At the r²SCAN+rVV10 level, ZnKP (P6₃/mmc) shows a volume of the unit cell (6 atoms) of 142.4 Å³ and a volume per atom of 23.73 Å³.
According to HSE06, In₃ScS₆ (R3) has a volume of the unit cell (hexagonal axes, Z = 3) of 657.0 Å³.
At the r²SCAN level, Zn₅Ag₄La₂ (Fmmm) shows a unit-cell volume of 891.4 Å³ and a number of formula units Z of 4.
At the r²SCAN+rVV10 level, Cu3Ge (P63/mmc) shows a cell volume of 97.80 Å³ and a number of atoms in the cell of 8.
At the r²SCAN level, NaPdPS4 (I4/mcm) shows a unit cell volume of 667.7 Å³, a number of atoms in the cell of 28 and a volume per atom of 23.85 Å³.
At the r²SCAN level, Zn₃Al₃Si₂TaO₁₄ (P321) shows a volume of the unit cell (Z = 1) of 244.5 Å³.
According to MACE-MPA-0 (machine-learned potential), Sc2NiPtPd2ZnCd (I212121) has a cell volume (32 atoms) of 524.9 Å³ and a volume per atom of 16.40 Å³.
According to r²SCAN+rVV10, ReWVS₆ (P6₃/m) has a unit cell volume of 320.6 Å³, a number of atoms in the cell of 18 and a volume per atom of 17.81 Å³.